Q: What does HSE give for Pb₂Ge₂SSeTe₂ [Pmm2] (remark: doubtful: it includes the strain energy of another functional's geometry)?
A: The energy of mixing from Pb4SSeTe2 and Ge4SSeTe2 in the Pmm2 structure is 27.21 meV/atom.